{"compound": "Cu2SnTeS2", "space_group": "Imm2", "method": "DFT (r2SCAN)", "total magnetic moment [μB per formula unit]": 0.00}
{"compound": "Cs1 Pd1 Sn1", "space_group": "P21/m", "method": "DFT (r2SCAN)", "net magnetic moment [μB per formula unit]": 0.00}